According to DFT (r2SCAN), GaSnO(BO3) (Pnma) has a unit cell volume of 338.5 Å³, a number of atoms in the cell of 28 and a volume per atom of 12.09 Å³. According to SevenNet-0 (machine-learned potential), Cl6NiZn (#148) has a conventional cell volume (hexagonal axes, 24 atoms) of 516.4 Å³ and a volume per atom of 21.52 Å³. According to optB88-vdW, HfTe2 (#186) has a cell volume V (Z = 2) of 189.3 Å³. At the DFT (PBEsol) level, GaN2Y (#115) shows a unit-cell volume of 57.75 Å³ and a number of atoms in the cell of 4. According to DFT (r2SCAN), Ag5Hf2 (#139) has a cell volume V (14 atoms) of 261.9 Å³. According to MACE-MPA-0 (machine-learned potential), Fe3Ru5 (#10) has a cell volume V of 104.1 Å³, a number of atoms in the cell of 8 and a volume per atom of 13.01 Å³. At the DFT (PBEsol) level, BiFe2LaO6 (#155) shows a cell volume (hexagonal axes, Z = 3) of 335.9 Å³. According to DFT (PBEsol), AlNi6Zr (#123) has a unit cell volume of 93.96 Å³ and a number of formula units Z of 1. At the DFT (r2SCAN) level, AsCaHZn (#166) shows a volume of the conventional unit cell (hexagonal axes, Z = 6) of 428.1 Å³. At the hybrid DFT (HSE06) level, CoCuNiSn2 (#156) shows a cell volume of 77.48 Å³ and a number of atoms in the cell of 5. At the PET-MAD-S 1.6 (machine-learned potential) level, rock-salt GeSe (Fm-3m) (remark: doubtful: the cell's symmetry or starting geometry may have kept it from a lower structure) shows a unit cell volume (8 atoms) of 179.2 Å³. At the PET-OMat-S (machine-learned potential) level, Pu4BiAs3 (Pm-3m) shows a volume of the conventional unit cell (8 atoms) of 217.2 Å³. According to r²SCAN+rVV10, CsHgSbSe3 (Cmc21) has a unit cell volume (24 atoms) of 760.3 Å³ and a volume per atom of 31.68 Å³. At the rev-vdW-DF2 level, sphalerite-type CuF shows a unit cell volume of 113.0 Å³ and a number of formula units Z of 4. At the DFT (PBEsol) level, Al4Ga2P7Sc (#44) shows a cell volume V of 589.5 Å³ and a number of formula units Z of 2. At the DFT (PBEsol) level, Ti3C2As (P63/mmc) shows a unit cell volume (12 atoms) of 142.6 Å³ and a volume per atom of 11.88 Å³. At the DFT (r2SCAN) level, spinel S2Ti shows a unit cell volume of 945.1 Å³ and a number of formula units Z of 16. At the r²SCAN+rVV10 level, RaPbSO6 (P312) shows a unit cell volume of 135.5 Å³, a number of formula units Z of 1 and a volume per atom of 15.05 Å³. According to AM05, AlFe3 (#225) has a volume of the conventional unit cell (Z = 4) of 181.4 Å³. According to DFT (PBE), BCo2LaP (#63) has a cell volume (Z = 4) of 285.4 Å³. According to DFT (PBE), NiAs-type PtSn (#194) has a conventional cell volume (4 atoms) of 83.56 Å³ and a volume per atom of 20.89 Å³. At the DFT (PBEsol) level, Cd3STe3Zn (#160) shows a unit cell volume (hexagonal axes) of 722.4 Å³ and a number of formula units Z of 3. According to DFT-LDA, NiRhRu2 (#156) has a unit cell volume of 50.16 Å³, a number of formula units Z of 1 and a volume per atom of 12.54 Å³. At the DFT (r2SCAN) level, F8Li2NaSi (#10) shows a cell volume (Z = 1) of 127.4 Å³.